{"formula": "Zr₄Ga₃", "sg": "P6/mmm", "xc": "DFT-r2SCAN", "density of electronic states at εF [per eV per atom]": 0.35}
{"formula": "SiOF2", "sg": "Pnna", "xc": "r2SCAN+rVV10", "hole effective mass along the b axis [m_e]": 4.6, "m*h,a [m_e]": 17}